Simulation summary

When 3R β-indium sesquiselenide is calculated with r²SCAN+rVV10, the frequency of the softest optical mode at the Brillouin-zone center is -67 1/cm and the maximum phonon frequency ω_max at Γ (with NAC) is 214 1/cm.
We ran r²SCAN+rVV10 on AcCl2F (space group #194) and found that its frequency of the softest optical mode at the Brillouin-zone center is 28 1/cm and its maximum phonon frequency ω_max at Γ (with NAC) is 372 1/cm.
We ran r²SCAN+rVV10 on CdZn2PBr3 (space group #6) and found that its frequency of the softest optical mode at the Brillouin-zone center is 38 1/cm and its maximum phonon frequency ω_max at Γ (with NAC) is 415 1/cm.
We ran r²SCAN+rVV10 on β-dipotassium ditelluride and found that its frequency of the softest optical mode at the Brillouin-zone center is 35 1/cm and its maximum phonon frequency ω_max at Γ (with NAC) is 175 1/cm.